Simulation summary

compound, space group, method, remark, result
K3Li2Be6F17, "R3, no. 146", r2SCAN+rVV10, -, total magnetic moment per formula unit 0.00 μB
LiCuO2, "Fd-3m, no. 227", r2SCAN+U, -, total spin moment 2.0 μB per formula unit
TiCr2AlC2 (chromium titanium aluminum carbide), "P6_3/mmc, no. 194", DFT-r2SCAN, other calculations of this phase find no net moment, net magnetic moment 2.72 μB per formula unit
CuGeF6, P-1, DFT-r2SCAN, other calculations of this phase find no net moment, magnetic moment per formula unit 1.00 μB